CsPaCl14 (P1) by r2SCAN+rVV10 -> distance between nearest chlorine atoms 2.08 Å, first-neighbor distance r(Pa–Cl) 2.51 Å, first-neighbor distance r(Cs–Cl) 3.52 Å
La3InO3 (C2/m) by DFT (r2SCAN) -> first-neighbor distance r(La–O) 2.30 Å, distance between nearest indium atoms 3.25 Å
Ag5BF8 (I-4) by DFT (r2SCAN) -> first-neighbor distance r(B–F) 1.40 Å, first-neighbor distance r(Ag–F) 2.36 Å
Al6PtCo5 (Cmmm) by DFT (r2SCAN) -> first-neighbor distance r(Co–Al) 2.43 Å, first-neighbor distance r(Pt–Al) 2.54 Å
ScCaSe2 (P4/nmm) by DFT (r2SCAN) -> first-neighbor distance r(Sc–Se) 2.69 Å, first-neighbor distance r(Ca–Se) 2.84 Å
In5AuSr2 (Cmcm) by DFT (r2SCAN) -> first-neighbor distance r(Au–In) 2.70 Å, distance between nearest indium atoms 2.91 Å, first-neighbor distance r(Sr–In) 3.40 Å
SnAu2Ag8 (C2/m) by DFT (r2SCAN) -> distance between nearest silver atoms 2.88 Å, first-neighbor distance r(Ag–Au) 2.88 Å, first-neighbor distance r(Ag–Sn) 2.95 Å
Ba5Si2N6 (P212121) by DFT (r2SCAN) -> first-neighbor distance r(Si–N) 1.75 Å, first-neighbor distance r(Ba–N) 2.61 Å
Au4Pd8La (I4/mmm) by DFT (r2SCAN) -> first-neighbor distance r(Pd–Au) 2.68 Å, distance between nearest palladium atoms 2.74 Å, first-neighbor distance r(La–Pd) 3.23 Å
InAuLa4 (P21/m) by DFT (r2SCAN) -> first-neighbor distance r(La–Au) 2.93 Å, first-neighbor distance r(La–In) 3.33 Å
Cs2TlCuF6 (I4/mmm) by r2SCAN+U -> first-neighbor distance r(Cu–F) 1.94 Å, first-neighbor distance r(Tl–F) 2.33 Å, first-neighbor distance r(Cs–F) 3.09 Å
BaSe (R3m) by r2SCAN+rVV10 -> first-neighbor distance r(Ba–Se) 3.28 Å
Hf2MgSc6 (P-6m2) by DFT (r2SCAN) -> distance between nearest scandium atoms 3.07 Å, first-neighbor distance r(Sc–Hf) 3.11 Å, distance between nearest magnesium atoms 3.25 Å
Pd5InAl4 (P4/mmm) by DFT (r2SCAN) -> first-neighbor distance r(Pd–Al) 2.60 Å, first-neighbor distance r(Pd–In) 2.89 Å
C5H9Cl5MoNO2 (P21) by r2SCAN+rVV10 -> first-neighbor distance r(N–H) 1.03 Å, first-neighbor distance r(H–C) 1.09 Å, first-neighbor distance r(C–O) 1.19 Å, first-neighbor distance r(Mo–O) 1.65 Å, first-neighbor distance r(C–Cl) 1.77 Å, first-neighbor distance r(Mo–Cl) 2.34 Å
BaNbAs (P4/nmm) by r2SCAN+rVV10 -> first-neighbor distance r(Nb–As) 2.70 Å, first-neighbor distance r(Ba–As) 3.25 Å